First-principles data

Within r²SCAN, Hf₂Zr₂Si₇P (space group C2/m, monoclinic) is found to have a unit cell volume of 798.2 Å³ and a number of atoms in the cell of 48. In₂AlN₂As (space group P3m1, trigonal) was studied in PET-OMAD-S (machine-learned potential), where its unit cell volume equals 208.3 Å³ and its number of atoms in the cell equals 12. Within PET-OMat-S (machine-learned potential), LaMnPb₂ (space group I4/mmm, tetragonal) (remark: not the ground state) is found to have a unit cell volume (16 atoms) of 443.9 Å³. Within GGA-PBEsol, Ba₃NiRu₂Ir₃As₆ (space group F222, orthorhombic) is found to have a unit cell volume (Z = 4) of 1237 Å³ and a volume per atom of 20.62 Å³. Within r²SCAN, simple cubic germanium is found to have a unit cell volume (1 atom) of 19.21 Å³ and a volume per atom of 19.21 Å³. Y2PdPb (space group P21/m) was studied in r²SCAN, where its unit cell volume equals 206.5 Å³ and its number of formula units Z equals 2. Sb4SiS8 (space group F-43m) was studied in PBEsol+D3, where its unit cell volume (52 atoms) equals 1269 Å³. Within r²SCAN, Li₂La₂Si₃ (space group Cmcm, orthorhombic) is found to have a unit cell volume (28 atoms) of 590.8 Å³. AgTlSe (space group Pnma) was studied in GGA-PBEsol, where its unit cell volume (12 atoms) equals 280.8 Å³ and its volume per atom equals 23.40 Å³. Within rev-vdW-DF2, 2H-CdI2 (space group P-3m1) is found to have a unit cell volume of 107.9 Å³ and a number of atoms in the cell of 3. AgZn₂O(BO₃) (space group P1, triclinic) was studied in r2SCAN+rVV10, where its unit cell volume equals 438.7 Å³ and its number of atoms in the cell equals 32. SrCa2Ti2O7 (space group I4/mmm) was studied in r²SCAN, where its unit cell volume equals 293.3 Å³ and its number of atoms in the cell equals 24. Ba₂CmIrO₆ (space group Fm3̄m, cubic) was studied in r²SCAN, where its unit cell volume (40 atoms) equals 604.4 Å³ and its volume per atom equals 15.11 Å³. Within GGA-PBEsol, MnOsAl (space group P4/nmm, tetragonal) is found to have a unit cell volume of 74.70 Å³, a number of formula units Z of 2 and a volume per atom of 12.45 Å³. Pb₂SnTiO₆ (space group P4/mmm, tetragonal) was studied in GGA-PBEsol, where its unit cell volume (10 atoms) equals 128.1 Å³. Within PET-OMAD-S (machine-learned potential), GaBAsSb (space group R3m, rhombohedral) is found to have a unit cell volume (hexagonal axes, Z = 3) of 235.0 Å³.